First-principles data

crystal & space group & method & permittivity at 633 nm (ε1) & permittivity at 633 nm (ε2) \\
\hline
Pd$_{2}$Au$_{3}$Bi$_{2}$ & No. 2 & DFT-r2SCAN & -5.5 & 24 \\
TiCoNiRh & No. 47 & DFT-r2SCAN & 9.9 & 51 \\